r2SCAN+rVV10 run on CsLi2Bi (space group P63/mmc) finished: K_0 = 16 GPa